Calculations on rock salt SnAs (at p = 3 GPa) with PET-OMAD-S (machine-learned potential) yield a mean linear thermal expansivity at room temperature of 13.87 ppm/K, a Grüneisen γ(300 K) of 1.906, a constant-pressure heat capacity (Cp) at room temperature of 49.68 J/(mol K) and an absolute entropy at 298.15 K of 84.02 J/(mol K). Calculations on TiIr2 (Cmcm) with PBEsol+DMFT yield a Sommerfeld coefficient of 7.179 mJ/(mol K²). With PBEsol+DMFT, we obtain for Rh6CuNiAl4 (I4/mmm) (-1.5% biaxial strain parallel to (100)) a Sommerfeld coefficient of 30.29 mJ/(mol K²). With DFT-r2SCAN, we obtain for HfOS (P213) a phonon entropy Sph(50 K) of 4.8 J/(mol K), a phonon entropy Sph(100 K) of 18.0 J/(mol K), a phonon entropy Sph(200 K) of 46.2 J/(mol K), a phonon entropy Sph(298 K) of 69.0 J/(mol K), a phonon entropy Sph(600 K) of 116.1 J/(mol K) and a phonon entropy Sph(1000 K) of 153.0 J/(mol K). With r2SCAN+rVV10, we obtain for a-Zn0.5Ga0.27Si0.17Ge0.06O1.36 (remark: a learned potential made the glass) a vibrational entropy (300 K) of 2.43 k_B per atom and a zero-point energy (ZPE) of 72.9 meV per atom. With DFT-r2SCAN, we obtain for Sc2S3 (R-3) an isochoric heat capacity CV at T = 50 K of 18.0 J/(mol K), an isochoric heat capacity CV at T = 100 K of 58.0 J/(mol K), an isochoric heat capacity CV at T = 200 K of 99.0 J/(mol K), an isochoric heat capacity CV at T = 298 K of 112.0 J/(mol K), an isochoric heat capacity CV at T = 600 K of 121.5 J/(mol K) and an isochoric heat capacity CV at T = 1000 K of 123.5 J/(mol K). Calculations on MnH2P2O7 (C2/c) with r2SCAN+U yield a phonon entropy Sph(50 K) of 12 J/(mol K), a phonon entropy Sph(100 K) of 47 J/(mol K), a phonon entropy Sph(200 K) of 116 J/(mol K), a phonon entropy Sph(298 K) of 176 J/(mol K), a phonon entropy Sph(600 K) of 318 J/(mol K) and a phonon entropy Sph(1000 K) of 448 J/(mol K). With DFT-r2SCAN, we obtain for Ba2AgIn3 (Cm) a convex hull distance ΔE_hull of 32 meV per atom, an E_coh of 2.89 eV atom⁻¹, an electronic DOS g(EF) of 0.62 per eV per atom, a bare Sommerfeld coefficient of 8.76 mJ/(mol K²) and a crystal density of 6.34 g/cm3. Calculations on Y2Ru2Si (C2/c) with DFT-r2SCAN yield a convex hull distance ΔE_hull of 43 meV per atom, an E_coh of 5.72 eV atom⁻¹, an electronic DOS g(EF) of 0.43 per eV per atom, a bare Sommerfeld coefficient of 5.10 mJ/(mol K²) and a crystal density of 6.91 g/cm3. Calculations on scheelite-type CaZnF4 with DFT-r2SCAN yield an isochoric heat capacity CV at T = 50 K of 26.4 J/(mol K), an isochoric heat capacity CV at T = 100 K of 65.4 J/(mol K), an isochoric heat capacity CV at T = 200 K of 111.0 J/(mol K), an isochoric heat capacity CV at T = 298 K of 129.0 J/(mol K), an isochoric heat capacity CV at T = 600 K of 144.0 J/(mol K) and an isochoric heat capacity CV at T = 1000 K of 147.6 J/(mol K). With DFT-r2SCAN, we obtain for Y6FeIn2 (P-62m) a convex hull distance ΔE_hull of 36 meV per atom, an E_coh of 4.10 eV atom⁻¹, an electronic DOS g(EF) of 0.64 per eV per atom, a bare Sommerfeld coefficient of 13.59 mJ/(mol K²) and a crystal density of 5.38 g/cm3. Calculations on Ca2InSnN (P4/mmm) with DFT-r2SCAN yield a convex hull distance ΔE_hull of 86 meV per atom, an E_coh of 3.59 eV atom⁻¹, an electronic DOS g(EF) of 0.30 per eV per atom, a bare Sommerfeld coefficient of 3.55 mJ/(mol K²), a crystal density of 5.00 g/cm3 and a ΔEf with SOC of -0.669 eV atom⁻¹.